First-principles data

O substituting for N in Ti4SnSiN2 (space group P-6m2) (1 in 8) was studied in r²SCAN, where its density of states N(E) averaged over approximately E_F ± 0.4 eV equals 0.566 states/eV per atom.
CaSeO4 (space group I41/a) was studied in optB86b-vdW, where its ΔE_f equals -1.78 eV per atom. When CaSeO4 (phase not stated) is measured, the formation enthalpy is -1.9171 eV/atom (298 K).
Within r²SCAN, Ca₃Ga₃Si₂ (space group Cmcm, No. 63) is found to have an unscreened plasma frequency of 2.85 eV, an RMS Fermi velocity of 4.67 ×10⁵ m/s, a resistivity–mean free path product (ρλ) of 31.7 ×10⁻¹⁶ Ω m², a lowest free-carrier plasma energy of 1.52 eV, an ω_p,max of 4.00 eV and a resistivity × MFP along the best axis of 17.5 ×10⁻¹⁶ Ω m².
KIO₂F₂ (space group Pca2₁, No. 29) was studied in r²SCAN, where its B_0 equals 23 GPa.
Within r²SCAN, a Ga-on-Sn substitution (Ga_Sn) (site 1 of 2) in La₁₂InSn₃ (space group P4/mmm, No. 123) (1/6 substitution) is found to have an energy of substitution of 0.94 eV.
Within r²SCAN, Yb₂In (space group Pnma, No. 62) is found to have an Yb-5d N(E_F) per eV per Yb atom of 0.63, an Yb-4f N(E_F) per eV per Yb atom of 1.09, an In-5s N(E_F) per eV per In atom of 0.015 and an In-5p N(E_F) per eV per In atom of 0.88.
Within r2SCAN+rVV10, a (100)-oriented Ag₂GeSeS₂ surface (space group Cmc2₁, No. 36) is found to have a surface ionization energy of 5.76 eV.
Within optPBE-vdW, NiAg₄ (space group Immm, No. 71) is found to have a ΔE_f of 0.13 eV per atom.
Within r²SCAN, Eu₂ThH₈ (space group Immm, No. 71) is found to have a Th 5f PDOS per atom integrated over occupied states of 0.6, a mean energy of the filled thorium 5f states measured from the valence band edge of -3.36 eV, a H 1s PDOS per atom integrated over occupied states of 1.1 and a mean energy of the filled hydrogen 1s states measured from the valence band edge of -4.42 eV.
Within PET-MAD-S 1.6 (machine-learned potential), a neutral Se-on-Te antisite defect (Se_Te) (next to 3 Cd and 1 Pb) in PbCd₃SeTe₃ (space group Pmm2, No. 25) (vs. pure elements, 32 atoms/cell) is found to have an E_form of -0.32 eV.
Within r2SCAN+rVV10, NbMo2Te6 (space group P-6m2) is found to have a theoretical E_gap of 0.00 eV.
Within r²SCAN, La₄Bi₂O₉ (space group P1, No. 1) is found to have a powder SHG coefficient of 4.74 pm/V, a maximum second-order NLO coefficient d for co-polarized fundamental and SH waves of 8.65 pm/V and a Miller δ of 0.163 pm/V.
Within r²SCAN, Ti2RhAl3 (space group P63/mmc) is found to have an interband ε_2 at 3 eV of 11 and an interband ε_2 at 5 eV of 11.
La2Co3RuP4 (space group P-4m2) was studied in r²SCAN, where its ΔE_f equals -0.97 eV per atom.
C₁₇H₁₅BrN₂O₃ (space group P1̄, No. 2) was studied in r2SCAN+rVV10, where its shortest H–N bond length equals 1.03 Å, its shortest C–H bond length equals 1.08 Å, its shortest C–O bond length equals 1.22 Å, its shortest C–N bond length equals 1.35 Å, its shortest C–C distance equals 1.38 Å and its shortest O–N bond length equals 1.39 Å.
Ag₃Al₅ (space group Fmm2, No. 42) was studied in PBEsol, where its lowest optical phonon frequency at Γ (imaginary shown as negative) equals 61.67 cm-1, its EPC constant λ equals 0.364 and its mean free path of electrons at 300 K equals 13.56 nm.
SrZnO₂ (space group Cmcm, No. 63) was studied in r²SCAN, where its ion-clamped dielectric constant equals 3.87, its frequency of the softest optical mode at the Brillouin-zone center equals 25 cm-1, its highest zone-centre phonon wavenumber with the longitudinal-optical (LO) correction equals 676 cm-1 and its mean infrared-active phonon frequency equals 26 cm-1.
a (301̄)-oriented ordered MgGeAs₁.₅P₀.₅ surface (space group C2, No. 5) (top layer Mg₂Ge₂As₃P, then Mg₂Ge₂As₃P) was studied in r²SCAN, where its E_surf equals 0.72 J/m2.
Zn₂Ge₃O₈ (space group C2/m, No. 12) (at T = 300 K) was studied in r²SCAN, where its lattice thermal conductivity along the a axis equals 9.5 W/m·K, its κ_L along b equals 9.6 W/m·K and its c-axis lattice thermal conductivity equals 13 W/m·K.
Within r2SCAN+rVV10 with HSE06 band edges, a Li-on-Mg substitution (Li_Mg) in Mg₃Te₂Se (space group Cc, No. 9) (4a (0, 0.07, 0)) (remark: further charges may be stable) is found to have a (−1/0) acceptor level above the valence band of 0.88 eV and a (−1/0) acceptor level below the conduction band of 2.33 eV.
SrRhSbO₆ (space group P312, No. 149) was studied in r²SCAN, where its magnitude of the O quadrupole coupling constant equals 4.61 MHz and its highest ν_NQR(O) equals 1.23 MHz.
Within mBEEF, Mo₃S₅Se (space group R3, No. 146) (remark: doubtful: it includes the strain energy of another functional's geometry) is found to have a ΔE_f of -0.61 eV per atom.
Electrons in ZnTiO3 (space group R-3c) was studied in r2SCAN + SOC, where its Seebeck coefficient at 600 K and a carrier concentration of 1e+18 cm⁻³ equals -789 uV/K, its Seebeck coefficient at 600 K and a carrier concentration of 1e+19 cm⁻³ equals -591 uV/K, its Seebeck coefficient at 600 K and a carrier concentration of 1e+20 cm⁻³ equals -393 uV/K and its Seebeck coefficient at 600 K and a carrier concentration of 1e+21 cm⁻³ equals -198 uV/K.
Within r2SCAN+rVV10 with HSE06 band edges, the fluorite CaF₂(111)/cubic CaO(100) heterointerface is found to have a valence-band edge of the film above that of the substrate of -3.83 eV and a conduction-band edge of the film above that of the substrate of 0.35 eV.
Within r2SCAN with HSE06 band edges, a Sn-on-Bi substitution (Sn_Bi) in half-Heusler ZrCoBi is found to have a (−1/0) acceptor level above the valence band of 0.02 eV and a (−1/0) acceptor level below the conduction band of 1.30 eV.
Within r²SCAN, Zr₄AlC₂ (space group Cmcm, No. 63) is found to have an avg. Im ε_inter for λ from 800 to 2500 nm of 24.
Within r2SCAN with HSE06 band edges, a N-on-Sn substitution (N_Sn) in half-Heusler ZrNiSn (space group F4̄3m, No. 216) (at the allowed chemical potentials that minimize its formation energy) (remark: further charges may be stable) is found to have a formation energy ΔE_f with the Fermi level at the center of the bandgap of 5.64 eV.
Within LDA+SOC, ZrZnIn2 (space group P4/mmm) (at 1.5 GPa) is found to have a density of states N(E) averaged over approximately E_F ± 0.2 eV of 0.274 states/eV per atom and a mean magnitude of the group velocity on the Fermi surface of 8.084 10⁵ m/s.
La₃AgIn₂Se₈ (space group Cmc2₁, No. 36) was studied in r²SCAN, where its phononic thermal conductivity κ_ph parallel to the crystallographic a axis at 300 K from the BTE at the r2SCAN level equals 0.93 W/m·K, its κ_lat,b (300 K, BTE, r2SCAN) equals 0.55 W/m·K, its lattice thermal conductivity along [001] at 300 K obtained by solving the BTE with r2SCAN force constants equals 0.54 W/m·K, its MFP below which phonons contribute 50% of κ_lat at 300 K (r²SCAN, BTE) equals 10.0 nm, its directionally averaged lattice thermal conductivity κ_l at 300 K for a monoisotopic composition (Peierls–Boltzmann equation, r2SCAN) equals 0.67 W/m·K and its four-phonon contribution to the total scattering rate of heat-carrying phonons at 300 K (BTE, r2SCAN) equals 14.3 %.
V₂MoRh₉ (space group R3m, No. 160) was studied in r²SCAN, where its absorption cross section per particle volume (C_abs/V) for a small sphere immersed in water, 400 to 700 nm equals 5.2 μm²/μm³ and its absorption cross section per particle volume (C_abs/V) for a small sphere immersed in water, 700 to 1350 nm equals 1.9 μm²/μm³.
Cr substituting for V (site 4 of 4) in V15Ru (space group Pm-3m) (1 in 30) was studied in PBEsol, where its energy of substitution equals -0.06 eV.
HfP2S6 (space group P42/m) was studied in HSE06, where its theoretical E_gap equals 2.72 eV.